Simulation summary

r²SCAN predicts that Sn4Se3S [Cm] has a volume of the unit cell of 532.9 Å³ and a number of formula units Z of 2.

PBEsol gives MgSiO<sub>3</sub> [#12] a volume of the unit cell (Z = 4) of 183.4 Å³ and a volume per atom of 9.171 Å³.

r²SCAN predicts that A15 GaMo<sub>3</sub> has a volume of the unit cell (8 atoms) of 120.6 Å³.

PET-MAD-S 1.6 (machine-learned potential) gives V<sub>3</sub>Ta<sub>2</sub>Si [#194] a volume of the unit cell of 176.1 Å³, a number of formula units Z of 2 and a volume per atom of 14.68 Å³.

PBEsol predicts that Fe<sub>2</sub>RuOsP<sub>8</sub> [#12] has a volume of the unit cell of 321.9 Å³ and a number of formula units Z of 2.

r2SCAN+U gives NiLi<sub>5</sub>F<sub>8</sub> [#65] a volume of the unit cell (Z = 2) of 268.0 Å³.

LDA gives Cu<sub>2</sub>MgI<sub>4</sub> [#121] a volume of the unit cell (Z = 2) of 416.5 Å³ and a volume per atom of 29.75 Å³.

r²SCAN gives SrMn4Be10As10 [C2/m] a volume of the unit cell of 817.5 Å³ and a number of formula units Z of 2.

r²SCAN predicts that ScLaSe<sub>3</sub> [#62] has a volume of the unit cell of 519.0 Å³, a number of formula units Z of 4 and a volume per atom of 25.95 Å³.

r²SCAN predicts that TaHf<sub>3</sub>C [#221] has a volume of the unit cell (Z = 1) of 90.68 Å³.

r2SCAN+U predicts that CrSmTeO<sub>6</sub> [#163] has a volume of the unit cell of 229.3 Å³ and a number of atoms in the cell of 18.

PET-OMAD-S (machine-learned potential) gives CuAl3 [Pm-3m] a volume of the unit cell (Z = 1) of 58.83 Å³ and a volume per atom of 14.71 Å³.